Simulation summary

According to r2SCAN meta-GGA, orthorhombic V2Sr3H2O5 (Immm, no. 71) (absolute temperature 300 K) has a third- to second-order force ratio F_3/F_2 in percent at classical thermal displacements of 14, a percentage contribution of four-phonon processes to the scattering of heat-carrying phonons of 7 and a tunnelling contribution as a percentage of thermal conductivity of 4.
According to r2SCAN meta-GGA, orthorhombic Ca3BaGe2 (Pmc2_1, no. 26) (absolute temperature 300 K) has a third- to second-order force ratio F_3/F_2 in percent at classical thermal displacements of 18, a percentage contribution of four-phonon processes to the scattering of heat-carrying phonons of 16 and a tunnelling contribution as a percentage of thermal conductivity of 22.
At the r2SCAN+rVV10 level, monoclinic palladium sulfite (P2_1/m, no. 11) (absolute temperature 600 K) shows a third- to second-order force ratio F_3/F_2 in percent at classical thermal displacements of 20.
According to r2SCAN meta-GGA, monoclinic GdLa15O24 (C2, no. 5) (absolute temperature 600 K) has a third- to second-order force ratio F_3/F_2 in percent at classical thermal displacements of 21, a percentage contribution of four-phonon processes to the scattering of heat-carrying phonons of 5 and a tunnelling contribution as a percentage of thermal conductivity of 22.